In$_{2}$B$_{4}$N$_{3}$P$_{3}$ in Amm2, no. 38 by PET-OMAD-S+D3(BJ) (machine-learned potential) → volume of the conventional unit cell 341.0 Å³, number of atoms in the cell 24, volume per atom 14.21 Å³
Sc$_{6}$Al$_{2}$NO in Fm-3m, no. 225 by HSEsol → volume of the unit cell (Z = 4) 657.5 Å³, volume per atom 16.44 Å³
SrSiF$_{6}$ in R-3m, no. 166 by PBE → cell volume (hexagonal axes) 296.2 Å³, number of atoms in the cell 24, volume per atom 12.34 Å³
MoO3-II in P21/m by r²SCAN+rVV10 → unit-cell volume 98.80 Å³, number of formula units Z 2
Sn3SiS8 in Pmmm by SevenNet-0 (machine-learned potential) (remark: doubtful: it relaxed to a cell whose proportions differ from the given one's by over 8%) → conventional cell volume 289.5 Å³, number of formula units Z 1
intermetallic TiRuNiAl in P4mm, no. 99 by MACE-MPA-0 (machine-learned potential) → unit cell volume (Z = 1) 54.10 Å³
BNH$_{3}$F$_{3}$ in Cm, no. 8 by r²SCAN+rVV10 → volume of the conventional unit cell 130.7 Å³, number of atoms in the cell 16, volume per atom 8.170 Å³
Mg2SiO4 in Cmc21 by rigid-ion Morse (force field) → unit cell volume 255.4 Å³, number of formula units Z 4
CaY2FeO6 in R-3 by PBEsol → unit-cell volume (hexagonal axes, Z = 3) 363.7 Å³, volume per atom 12.12 Å³
MnP-type RhGe by CHGNet 0.3.0 (machine-learned potential) → volume of the conventional unit cell (Z = 4) 124.2 Å³
RbNpO3 in Pm-3m by r2SCAN → unit cell volume 80.00 Å³, number of formula units Z 1, volume per atom 16.00 Å³
tantalum niobium carbide (Ta$_{3}$NbC$_{2}$) in P2$_{1}$/m, no. 11 by PBEsol → volume of the conventional unit cell (12 atoms) 164.0 Å³
hexagonal Mn3Ge in P63/mmc by r2SCAN → volume of the conventional unit cell (Z = 2) 112.8 Å³
HgBe3STe3 in Amm2 by PBEsol → volume of the unit cell (Z = 2) 363.1 Å³, volume per atom 22.70 Å³
intermetallic Ca$_{2}$RhIn$_{8}$ in P4/mmm, no. 123 by r2SCAN → cell volume V (Z = 1) 265.1 Å³
TlCa5Ge9O24 in Cm by HSE06 → unit cell volume (Z = 4) 1841 Å³